Calculated properties

| formula | space group | system | theory | remark | result |
|---|---|---|---|---|---|
| monoclinic Ta₅Al₃ | C2/m, #12 | - | DFT (r2SCAN) | - | partial DOS of Ta 5d states at EF per eV and Ta atom 0.72; partial DOS of Al 3p states at EF per eV and Al atom 0.13 |
| LiHoS2 | R-3m | - | DFT (r2SCAN) | - | density of states effective mass for electrons 1.2 m_e; Nc at 300 K 3.2e+19 cm^-3; energy distance from the lowest conduction band to the next 2.92 eV; effective mass (holes) 0.96 m_e; DOS effective mass m*_DOS (holes) 2.8 m_e; VB effective density of states at 300 K 1.2e+20 cm^-3 |
| cubic ZrNbTc₂ | Fm3̄m, #225 | (110) slab | DFT (r2SCAN) | - | fluorine adsorption energy calculated with the r²SCAN functional -2.13 eV |
| glassy indium gallium oxide (In₀.₈Ga₀.₂O₁.₅) | - | - | r²SCAN+rVV10 | a learned potential made the glass; this method failed its lab check; its conductivities tend to be low | 100 K thermal conductivity by the Allen-Feldman (AF) method 0.450 W/mK; 150 K thermal conductivity by the Allen-Feldman (AF) method 0.588 W/mK; 200 K thermal conductivity by the Allen-Feldman (AF) method 0.683 W/mK; 250 K thermal conductivity by the Allen-Feldman (AF) method 0.747 W/mK; 400 K thermal conductivity by the Allen-Feldman (AF) method 0.844 W/mK; 500 K thermal conductivity by the Allen-Feldman (AF) method 0.873 W/mK |
| tetragonal Na₂MgH₄ | I4₁/acd, #142 | - | DFT (r2SCAN) | - | highest lattice vibrational frequency 1555 cm^-1 |
| orthorhombic BaSr₂S₃ | Immm, #71 | at 300 K | r²SCAN+rVV10 | - | frequency ω at which the normalized cumulative κL reaches 50% 50 cm^-1; frequency ω at which the normalized cumulative κL reaches 90% 124 cm^-1 |
| cubic Nb₆RhPt | Pm3̄, #200 | - | DFT (r2SCAN) | - | shear elastic modulus 90.6 GPa; elastic modulus 238 GPa; Poisson coefficient 0.31; density ρ 10.3 g/cc; K 215 GPa; universal anisotropy factor AU 0.49 |
| glassy silicon boron oxynitride (Si₀.₈₆B₀.₁₄O₀.₂₉₁N₁.₀₉₃) | - | - | r²SCAN+rVV10 | a learned potential made the glass | electronic dielectric constant εel 3.73; total static dielectric constant 7.78 |
| BaAg4La | F-43m | - | HSE12 | - | density of states N(E) averaged over approximately EF ± 0.2 eV 0.618 states/eV per atom |
| Ta3NbB | Cmcm | (150) surface | r²SCAN+rVV10 | - | surface energy γ 3.44 J/m^2 |
| TaMo3 | Cmmm | - | DFT (r2SCAN) | - | reflectivity at 450 nm 59 %; reflectivity at 550 nm 55 %; reflectivity at 633 nm 58 %; reflectivity at 650 nm 60 % |
| tetragonal CaFeRhGe₂ | I4̄m2, #119 | - | DFT (r2SCAN) | - | K0 100 GPa |